r2SCAN+rVV10 predicts that Rb4MgF6 (R-3c) has a magnetic moment of 0.00 μB per formula unit.
r2SCAN gives tetragonal FeMnZn4 (P4/mmm, #123) a magnetic moment of 6.50 μB per formula unit.
HSE12 predicts that Fe14AlGa (Cmmm) has a magnetic moment of 38.43 μB per formula unit.
r2SCAN gives orthorhombic Al6NiRu5 (Immm, #71) a magnetic moment of 0.00 μB per formula unit.
PBE gives monoclinic LiSc4Sn4 (P2_1/c, #14) a magnetic moment of 0.00 μB per formula unit.
r2SCAN gives tetragonal LaNi4Sn2 (I4/mcm, #140) a magnetic moment of 0.00 μB per formula unit.
r2SCAN predicts that Mn2Os7 (P-3m1) has a magnetic moment of 2.9 μB per formula unit.
PBE gives orthorhombic Ca3In7Ni2 (Cmmm, #65) a magnetic moment of 0.00 μB per formula unit.
PBE+U predicts that monoclinic O12SbV7 (C2/m, #12) (remark: another spin order may be lower) has a magnetic moment of 14.0 μB per formula unit.
PBEsol predicts that trigonal Bi3Ca4Sb (P3m1, #156) has a magnetic moment of 0.00 μB per formula unit.
r2SCAN+U+rVV10 predicts that Cs6Na2MnW6O24·12H2O (R-3m) (remark: the magnetic order is undecided) has a magnetic moment of 3.0 μB per formula unit.
r2SCAN gives PdNbO4 (I41md) a magnetic moment of 1.00 μB per formula unit.
r2SCAN+D4 predicts that rhombohedral S3Sb4 (R-3m, #166) has a magnetic moment of 0.00 μB per formula unit.
r2SCAN predicts that cubic AsBO3 (P2_13, #198) has a magnetic moment of 0.00 μB per formula unit.
PBEsol gives tetragonal Ni4Sb4Zr3 (I-42m, #121) a magnetic moment of 0.00 μB per formula unit.
r2SCAN gives hexagonal GeTaV (P-62m, #189) a magnetic moment of 1.27 μB per formula unit.
LAK predicts that Co2TiAl (P4/mmm) (remark: doubtful; another spin order may be lower) has a magnetic moment of 1.00 μB per formula unit.
r2SCAN+D4 predicts that monoclinic AlO(HNO3)13(XeF2)16(NO3)2(OH)·H2O (Cm, #8) (remark: the magnetic order is undecided) has a magnetic moment of 2.00 μB per formula unit.
r2SCAN gives monoclinic EuGaNaS3 (C2/m, #12) (remark: the magnetic order is undecided) a magnetic moment of 7.00 μB per formula unit.
r2SCAN predicts that orthorhombic Gd2O5Zr (Cmcm, #63) has a magnetic moment of 0.00 μB per formula unit.
AM05 predicts that hexagonal Co6GaPb4Zn (P6/mmm, #191) (remark: doubtful; another spin order may be lower) has a magnetic moment of 3.76 μB per formula unit.
optB88-vdW gives CaMg2I3Br3 (P31m) a magnetic moment of 0.00 μB per formula unit.
r2SCAN gives tetragonal AsCuFPu (P4/nmm, #129) a magnetic moment of 0.00 μB per formula unit.
SCAN gives cubic CeIn3 (Pm-3m, #221) (remark: in its own antiferromagnetic order) a magnetic moment of 0.00 μB per formula unit.
PBE predicts that monoclinic FeK3O3 (C2/m, #12) has a magnetic moment of 0.00 μB per formula unit.
r2SCAN+rVV10 gives triclinic MoO5Se (P-1, #2) a magnetic moment of 0.00 μB per formula unit.
HSE06 predicts that Cs2MnCl4 (I4/mmm) (remark: not the ground state) has a magnetic moment of 5.00 μB per formula unit.
r2SCAN predicts that L12 MnNi3 has a magnetic moment of 5.44 μB per formula unit.
PBEsol+U predicts that tetragonal Cr2La2O3Te2 (I4/mmm, #139) (remark: not the ground state) has a magnetic moment of 8.00 μB per formula unit.
r2SCAN+U predicts that tetragonal AgCuF4 (I4/mcm, #140) has a magnetic moment of 0.00 μB per formula unit.
BLYP predicts that C15 V2Zr (Fd-3m, #227) has a magnetic moment of 0.00 μB per formula unit.
r2SCAN gives LaCoSi3 (I4mm) a magnetic moment of 0.00 μB per formula unit.